Computed values

CHGNet 0.3.0 (machine-learned potential) predicts that In₈IrLa₂ (P4/mmm, no. 123) has a unit-cell volume of 284.2 Å³ and a number of formula units Z of 1. DFT-LDA gives delta-SnAu a cell volume V (Z = 2) of 88.11 Å³.